BiGaO3 (R-3) by HSE06+D3 -> unit cell volume (hexagonal axes, Z = 6) 424.5 Å³
PrPdSb2 (P4/nmm) by r²SCAN+rVV10 -> volume of the unit cell (Z = 2) 199.2 Å³
PaOs2B2 (Fddd) by DFT-PBEsol -> unit cell volume (Z = 8) 571.6 Å³
NaNi5Ge3 (Cmcm) by DFT (r2SCAN) -> unit-cell volume (Z = 4) 517.7 Å³
LaMn2Ni3 (P6/mmm) by DFT (r2SCAN) -> cell volume V 379.2 Å³, number of atoms in the cell 24
Ge34Sb5 (P-1) by r²SCAN+rVV10 -> cell volume 1875 Å³, number of formula units Z 2, volume per atom 24.04 Å³
Sr3ZnIn (Cmcm) by DFT (r2SCAN) -> volume of the unit cell (Z = 4) 727.0 Å³
BaLaMgAuO6 (R3) by DFT (r2SCAN) -> cell volume (hexagonal axes) 389.4 Å³, number of atoms in the cell 30, volume per atom 12.98 Å³
Mg6NiO8 (Fm-3m) by r²SCAN+U -> volume of the unit cell (60 atoms) 577.2 Å³
Sr2Co2O5 (Pbam) by PBE+U -> cell volume V (Z = 2) 229.0 Å³
KCu2NbSe4 (Ama2) by DFT (r2SCAN) -> cell volume V (32 atoms) 836.5 Å³, volume per atom 26.14 Å³
Au (Im-3m) by MACE-MPA-0 (machine-learned potential) -> volume of the conventional unit cell (2 atoms) 36.42 Å³
NaCaYCdF8 (I-4m2) by DFT (r2SCAN) -> unit cell volume (24 atoms) 315.6 Å³
Hf2VAu (P4/mmm) by DFT (r2SCAN) -> conventional cell volume (Z = 1) 73.63 Å³
Cr3TeSe2 (P63/mmc) by r²SCAN+rVV10 -> cell volume V (Z = 2) 243.6 Å³
Sr2CuUO6 (C2/m) by DFT (r2SCAN) -> cell volume (20 atoms) 281.4 Å³, volume per atom 14.07 Å³